At the r2SCAN level, the Ag-Zn-Ga compound AgZnGa (C2/m, #12) shows a Bader volume averaged over Ag sites of 18.6 Å³, a Bader volume averaged over Zn sites of 14.7 Å³ and a Bader volume averaged over Ga sites of 18.2 Å³. At the r2SCAN level, Ca3Ag4Si2 (C2/m) shows a Bader volume averaged over Ca sites of 14.3 Å³, a Bader volume averaged over Ag sites of 26.9 Å³ and a Bader volume averaged over Si sites of 26.3 Å³. At the r2SCAN level, LaRu2Sn2B (P4/mmm) shows a Bader volume averaged over La sites of 22.6 Å³, a Bader volume averaged over Ru sites of 17.9 Å³, a Bader volume averaged over Sn sites of 22.1 Å³ and a Bader volume averaged over B sites of 10.0 Å³. At the r2SCAN level, the U-Mn-Ga compound UMnGa5 (P4/mmm, #123) shows a Bader volume averaged over U sites of 20.9 Å³, a Bader volume averaged over Mn sites of 13.1 Å³ and a Bader volume averaged over Ga sites of 18.8 Å³. According to r2SCAN+rVV10, barium zirconium selenide (BaZr3Se6) (P21/m, #11) has a Bader volume averaged over Ba sites of 25.8 Å³, a Bader volume averaged over Zr sites of 14.2 Å³ and a Bader volume averaged over Se sites of 31.2 Å³. According to r2SCAN, Sc5Co2In2Ga (P4/mbm) has a Bader volume averaged over Sc sites of 12.3 Å³, a Bader volume averaged over Co sites of 21.7 Å³, a Bader volume averaged over In sites of 29.9 Å³ and a Bader volume averaged over Ga sites of 29.9 Å³. At the r2SCAN level, the Y-Fe-Ga compound Y3Fe7Ga2 (R-3m, #166) shows a Bader volume averaged over Y sites of 15.3 Å³, a Bader volume averaged over Fe sites of 16.4 Å³ and a Bader volume averaged over Ga sites of 16.7 Å³. According to r2SCAN, the Zr-Ta-Fe compound Zr3TaFe4 (P4/mmm, #123) has a Bader volume averaged over Zr sites of 14.2 Å³, a Bader volume averaged over Ta sites of 15.3 Å³ and a Bader volume averaged over Fe sites of 16.8 Å³. At the r2SCAN+rVV10 level, C6H9ClINO (P21/c, #14) shows a Bader volume averaged over C sites of 10.5 Å³, a Bader volume averaged over H sites of 4.3 Å³, a Bader volume averaged over O sites of 20.2 Å³, a Bader volume averaged over N sites of 13.1 Å³, a Bader volume averaged over I sites of 44.6 Å³ and a Bader volume averaged over Cl sites of 33.6 Å³. At the r2SCAN level, the Na-Sr compound Na5Sr3 (P4/mmm, #123) shows a Bader volume averaged over Na sites of 32.6 Å³ and a Bader volume averaged over Sr sites of 64.5 Å³. According to r2SCAN, Na4(SeO4)2·3H2O (Fdd2) has a Bader volume averaged over Na sites of 8.7 Å³, a Bader volume averaged over H sites of 1.9 Å³, a Bader volume averaged over Se sites of 8.2 Å³ and a Bader volume averaged over O sites of 17.5 Å³. According to r2SCAN, the Nb-Mn-Ni-Ir compound NbMnNiIr (Pmmm, #47) has a Bader volume averaged over Nb sites of 12.7 Å³, a Bader volume averaged over Mn sites of 10.9 Å³, a Bader volume averaged over Ni sites of 12.4 Å³ and a Bader volume averaged over Ir sites of 19.3 Å³.